Computed values

r²SCAN predicts that a Pd$_{2}$PuSi$_{2}$(103) slab [I4/mmm] has a surface energy of 1.36 J/m².